First-principles data

compound  symmetry  case  functional  distance from aluminum to the furthest atom in its first coordination sphere [Å]  volumetric strain [%]
Al2NP  Pmn21  at 3 GPa  DFT (r2SCAN)  2.000  -2.299